Computed values

When R-3m Bi4Se3(0001) on Cmce Bi2TeO6(111) is calculated with r²SCAN+rVV10, the shortest distance across is 2.08 Å and the interface dipole is -0.13 eV.
When cubic SrHg (110)/hexagonal LaBr3 (10-11) is calculated with r²SCAN+rVV10, the shortest distance across is 2.95 Å and the interface dipole is -0.995 eV.
When cubic ScPd3 (110)/cubic Li2Te (111) is calculated with r²SCAN+rVV10, the shortest distance across is 2.58 Å and the interface dipole is 1.41 eV.
When fcc Rh (100)/c-BN (110) is calculated with r²SCAN+rVV10, the shortest distance across is 2.09 Å and the interface dipole is -0.25 eV.